Calculated properties

Calculations on CsCaPSe4 [P21/m] with r²SCAN+rVV10 yield a 5p-projected electron count per Cs site in the occupied bands of 6.0, a mean energy of the filled cesium 5p states measured from the valence band edge of -7.91 eV, a 3p-projected electron count per P site in the occupied bands of 3.0, a 4p-projected electron count per Se site in the occupied bands of 4.8 and a mean energy of the filled selenium 4p states measured from the valence band edge of -1.84 eV. Calculations on BaLaIr4Ge4 [P4/mmm, no. 123] with DFT (r2SCAN) yield a nearest-neighbour bond length d(Ir–Ge) of 2.45 Å, a nearest-neighbour bond length d(La–Ge) of 3.27 Å and a nearest-neighbour bond length d(Ba–Ge) of 3.42 Å. Calculations on CdIn2S4 [Fd-3m] with DFT (r2SCAN) yield an electric field gradient asymmetry η at the sulfur nucleus of 0.00, a magnitude of the S quadrupole coupling constant of 3.67 MHz and a highest S NQR frequency of 1.84 MHz. Calculations on V5SiC2 [I4/mcm] with phonons alone in r²SCAN, at 300 K yield an electron mean free path λ (300 K) of 6.6 nm and a phonon-limited electrical resistivity at 300 K of 25.97 uOhm cm. Calculations on TaVCo [Amm2] with DFT (r2SCAN) yield a 5d-projected electron count per Ta site in the occupied bands of 4.1, a centre of gravity of the occupied Ta 5d states with respect to the Fermi energy of -2.22 eV, a 3d-projected electron count per V site in the occupied bands of 4.0, a centre of gravity of the occupied V 3d states with respect to the Fermi energy of -1.88 eV, a 3d-projected electron count per Co site in the occupied bands of 7.8 and a centre of gravity of the occupied Co 3d states with respect to the Fermi energy of -2.59 eV. Calculations on CdSb2Se2S2 [R-3m, no. 166] with r²SCAN+D4 yield a net magnetization of 0.00 μ_B/atom. With DFT (r2SCAN), we obtain for Pb2MnTeO6 [Fm-3m, no. 225] (constrained to the Ba2MnTeO6 lattice) a wavenumber of the lowest-lying optical phonon at the Brillouin zone centre (negative if imaginary) of -141.3 cm-1. Calculations on Ba2YVO6 [Fm-3m, no. 225] with DFT (r2SCAN) (remark: without LO-TO splitting) yield a maximum zone-center phonon frequency (no LO-TO splitting) of 775 cm-1.